Simulation summary

Within PBE, B1 indium mononitride is found to have a unit cell volume (Z = 4) of 103.6 Å³.

Within PBEsol+D3, SrLa$_2$SnO$_6$ [R3] is found to have a cell volume (hexagonal axes) of 466.9 Å³ and a number of formula units Z of 3.

TiMo$_4$In [F$\bar{4}$3m] was studied in r2SCAN, where its unit-cell volume (24 atoms) equals 411.7 Å³ and its volume per atom equals 17.16 Å³.

Within r2SCAN+D3(BJ), LaAu$_2$ZnAl$_2$ [P$\bar{3}$m1] is found to have a unit-cell volume of 118.8 Å³ and a number of atoms in the cell of 6.

Cs$_2$LiLuCl$_6$ [Fm$\bar{3}$m] was studied in r2SCAN+rVV10, where its volume of the conventional unit cell (Z = 4) equals 1094 Å³.

Within r2SCAN+D4, (CH$_3$OCl)(HCl) [P2$_1$] is found to have a unit cell volume (Z = 2) of 217.6 Å³.

Within r2SCAN+rVV10, Tl9GdTe6 [I4/m] is found to have a volume of the unit cell of 1039 Å³, a number of atoms in the cell of 32 and a volume per atom of 32.47 Å³.

hcp elemental cadmium was studied in vdW-DF3-opt2, where its unit cell volume equals 43.56 Å³ and its number of atoms in the cell equals 2.

Within r2SCAN+rVV10, half-Heusler MnNiSb is found to have a unit cell volume (12 atoms) of 201.7 Å³ and a volume per atom of 16.81 Å³.

Within LDA, cubic antiperovskite MgCNi$_3$ is found to have a cell volume of 52.27 Å³ and a number of atoms in the cell of 5.

Within r2SCAN, Y$_2$MgFe$_3$ [R$\bar{3}$m] is found to have a unit-cell volume (hexagonal axes) of 1009 Å³ and a number of atoms in the cell of 54.

Within PBEsol, Ag2HgSiS2Te2 [Fmm2] is found to have a unit cell volume (Z = 4) of 835.3 Å³.

Within PBEsol, Ni$_4$ZnAl$_3$ [P4/mmm] is found to have a volume of the conventional unit cell of 93.28 Å³ and a number of formula units Z of 1.

Be7Nb2MoN10 [Cm] was studied in r2SCAN, where its unit cell volume (40 atoms) equals 370.0 Å³.

Within HSE06+D3, rock-salt tantalum(IV) carbide is found to have a cell volume of 85.68 Å³ and a number of atoms in the cell of 8.

HfPt2Se5Te [Cm] was studied in optB88-vdW, where its volume of the conventional unit cell equals 451.0 Å³ and its number of formula units Z equals 2.